PBEsol run on EuGe2-type CaSi2 [P-3m1] finished: unit cell volume = 62.56 Å³, number of atoms in the cell = 3
r2SCAN run on TiCo2Ni [#123] finished: unit-cell volume (4 atoms) = 46.24 Å³